{"formula": "monoclinic In8P5As3", "sg": "No. 6", "xc": "DFT (PBE)", "volume of the conventional unit cell [Å³]": 441.3, "number of formula units Z": 1}
{"formula": "CoPtNi", "sg": "P3m1", "xc": "SevenNet-l3i5 (machine-learned potential)", "volume of the unit cell [Å³]": 39.12, "number of atoms in the cell": 3}
{"formula": "orthorhombic Y2Cu2Sn", "sg": "No. 65", "xc": "HISS", "volume of the unit cell [Å³]": 214.6, "number of atoms in the cell": 10, "volume per atom [Å³]": 21.46}
{"formula": "tetragonal ZnGa2SnAs4", "sg": "No. 82", "xc": "r²SCAN+rVV10", "unit-cell volume (Z = 2) [Å³]": 379.0}
{"formula": "tetragonal KNaPdF6", "sg": "No. 129", "xc": "r2SCAN meta-GGA", "cell volume V [Å³]": 291.4, "number of formula units Z": 2}
{"formula": "AuGaTe2", "sg": "I-42d", "xc": "rev-vdW-DF2", "unit cell volume (Z = 4) [Å³]": 487.5}
{"formula": "triclinic polonium monosulfide (PoS)", "sg": "No. 1", "xc": "r²SCAN+rVV10", "unit cell volume (6 atoms) [Å³]": 174.1}
{"formula": "SnGeSe2S2", "sg": "C2", "xc": "PBE+D3(BJ)", "cell volume (12 atoms) [Å³]": 319.4}